When Zr8C2N3 (C2/m, #12) is calculated with r2SCAN, the ħω_p (intraband, unscreened) is 2.80 eV, the lowest principal unscreened plasma frequency is 2.60 eV, the position of the lowest plasmon resonance is 17.05 eV, the solar absorptance of an opaque sample is 49 %, the visible light transmittance of a 10 nm film is 34 % and the spectral extent of optical hyperbolicity is 0.00 eV. When MoPdAu (I4mm, #107) is calculated with r2SCAN, the ħω_p (intraband, unscreened) is 6.25 eV, the lowest principal unscreened plasma frequency is 5.71 eV, the position of the lowest plasmon resonance is 11.36 eV, the localized surface plasmon resonance quality factor −ε1/ε2 at 633 nm is 0.56, the solar absorptance of an opaque sample is 31 % and the visible light transmittance of a 10 nm film is 25 %. When Zr4Pt (I4/mmm, #139) is calculated with r2SCAN, the ħω_p (intraband, unscreened) is 4.21 eV, the lowest principal unscreened plasma frequency is 3.02 eV, the position of the lowest plasmon resonance is 15.89 eV, the localized surface plasmon resonance quality factor −ε1/ε2 at 633 nm is 0.32, the solar absorptance of an opaque sample is 35 % and the visible light transmittance of a 10 nm film is 23 %. When YMg2Au4In (R-3m, #166) is calculated with r2SCAN, the ħω_p (intraband, unscreened) is 5.64 eV, the position of the lowest plasmon resonance is 11.49 eV, the localized surface plasmon resonance quality factor −ε1/ε2 at 633 nm is 0.62, the solar absorptance of an opaque sample is 29 %, the visible light transmittance of a 10 nm film is 23 % and the spectral extent of optical hyperbolicity is 0.00 eV. We ran r2SCAN on MgNi4Si2 (I4/mcm, #140) and found that its ħω_p (intraband, unscreened) is 4.16 eV, its lowest principal unscreened plasma frequency is 3.95 eV, its position of the lowest plasmon resonance is 18.25 eV, its localized surface plasmon resonance quality factor −ε1/ε2 at 633 nm is 0.43, its solar absorptance of an opaque sample is 42 % and its visible light transmittance of a 10 nm film is 38 %. We ran r2SCAN on La3CuAg2 (Cmmm) and found that its ħω_p (intraband, unscreened) is 4.36 eV, its lowest principal unscreened plasma frequency is 4.04 eV, its position of the lowest plasmon resonance is 10.89 eV, its localized surface plasmon resonance quality factor −ε1/ε2 at 633 nm is 0.29, its solar absorptance of an opaque sample is 40 % and its visible light transmittance of a 10 nm film is 32 %. When BaCaPd2In2 (P-3m1, #164) is calculated with r2SCAN, the ħω_p (intraband, unscreened) is 4.18 eV, the lowest principal unscreened plasma frequency is 2.66 eV, the position of the lowest plasmon resonance is 9.80 eV, the localized surface plasmon resonance quality factor −ε1/ε2 at 633 nm is 0.50, the solar absorptance of an opaque sample is 39 % and the visible light transmittance of a 10 nm film is 38 %. When Y2AlSi2 (P4/mbm, #127) is calculated with r2SCAN, the ħω_p (intraband, unscreened) is 3.41 eV, the lowest principal unscreened plasma frequency is 3.24 eV, the position of the lowest plasmon resonance is 15.42 eV, the solar absorptance of an opaque sample is 47 %, the visible light transmittance of a 10 nm film is 19 % and the spectral extent of optical hyperbolicity is 0.00 eV.